Calculated properties

Formula, Space group, System, Theory, Remark, Result
SnSe2 (tin selenide), -, "nanosheet, bilayer, parallel stacking, Se over Se", PBE+D3(BJ), -, ionization energy 5.92 eV
WMoO6, Amm2, "sheet, 1 layer", DFT-LDA, doubtful, surface ionization energy 8.95 eV
GeSiN2O, Cm, "(010) surface, 9.0 Å film", HSE03, -, surface ionization energy 7.29 eV
In2Te2S, "Cm, no. 8", "(010) slab, 4.3 Å thick", DFT-LDA, -, surface ionization energy 5.49 eV
ThS2 (thorium sulfide), "Fm-3m, no. 225", (111) slab, r²SCAN+rVV10, -, surface ionization energy 6.53 eV
ordered MoS1.5Se0.5, "C2/m, no. 12", "nanosheet, 2-layer", r²SCAN+D3(BJ), -, surface ionization energy 5.84 eV
ordered Hf0.5Zr0.25Ti0.25NBr, "Fmm2, no. 42", "nanosheet, 2-layer", DFT-LDA, doubtful, surface ionization energy 6.59 eV
MgGeN2, P3m1, "(11-20) surface, 11.2 Å film", GGA-PBE, -, surface ionization energy 4.77 eV
MoAsF, R3m, "sheet, 2 layers", HSE, doubtful, surface ionization energy 6.31 eV
ordered Cd0.2Zn0.8S, "R3m, no. 160", "(11-20) slab, 3.8 Å thick", GGA-PBE, -, surface ionization energy 6.14 eV
ordered PbTe0.5S0.5, "P4/mmm, no. 123", "(110) slab, 9.4 Å thick", HSE03, -, surface ionization energy 4.40 eV
Tl2O (thallium oxide), -, "nanosheet, 180°-twisted bilayer with Tl directly above non-interfacial Tl", r²SCAN, -, ionization energy 4.94 eV
AlN (aluminum nitride), -, nanosheet, GGA-PBE, -, ionization energy 5.32 eV
alpha-Ga2O3, R-3c, "(0001) surface, 6.7 Å film", GGA-PBE, -, surface ionization energy 7.17 eV
ZrTiO4, P2/c, "(010) surface, 11.0 Å film", GGA-PBE, -, surface ionization energy 5.84 eV
ordered Ga0.25Al0.75As0.75Sb0.25, "Cm, no. 8", "(010) slab, 4.1 Å thick", DFT-LDA, -, surface ionization energy 5.57 eV
ordered In0.5Ga0.5Se, "P-3m1, no. 164", "nanosheet, 4-layer", PBE+D3(BJ), -, surface ionization energy 5.45 eV
GaSe, -, "neutral Se vacancy in a sheet, under +2% of biaxial strain in its plane, 36-atom cell", PW91, -, ionization energy 5.46 eV
orthorhombic KO4Cl, -, "(001) slab, 3.7 Å thick", PBE+D3, -, surface ionization energy 7.22 eV
Al6C3SeS2, "P31m, no. 157", "(10-10) slab, 10.4 Å thick", GGA-PBE, -, surface ionization energy 4.62 eV
Ga5AsSb4, Imm2, "(100) surface, 8.7 Å film", GGA-PBE, -, surface ionization energy 4.63 eV
Ge5Si, "Imm2, no. 44", "(010) slab, H-terminated 12.1 Å slab", GGA-PBE, -, surface ionization energy 4.43 eV
SnSi2, I41/amd, "(100) surface, 8.2 Å film, hydrogen-capped", WC, -, surface ionization energy 4.39 eV
As2Se3, -, "nanosheet, uniaxial ΔL/L0 = -1.2% along the in-plane direction orthogonal to a shortest lattice vector", GGA-PBE, -, ionization energy 5.20 eV
4H-SiC, -, "(10-10) slab, H-terminated 8.0 Å slab", GGA-PBEsol, -, surface ionization energy 5.00 eV
beta-InSe, P63/mmc, "sheet, 1 layer", WC, -, surface ionization energy 6.07 eV
PdPtCl4, Pc, "sheet, 1 layer", DFT-LDA, doubtful, surface ionization energy 6.35 eV
GaTeCl, -, "Si_Ga in a sheet, 1 in every 12 substituted", DFT-LDA, doubtful, ionization energy 5.02 eV
InGaS2, -, "sheet, two layers, parallel, S over a hollow", PBE+D3(BJ), doubtful, ionization energy 5.77 eV
NbSi3C4, "P3m1, no. 156", "(11-20) slab, 6.3 Å thick", GGA-PBEsol, -, surface ionization energy 4.52 eV
LiNbO3 (lithium niobium oxide), -, "(10-11)-oriented film, approximately 9 Å thick", optB88-vdW, -, ionization energy 7.37 eV
ordered In0.5Al0.5Sb, "R3m, no. 160", "(11-20) slab, 11.2 Å thick", GGA-PBEsol, -, surface ionization energy 4.72 eV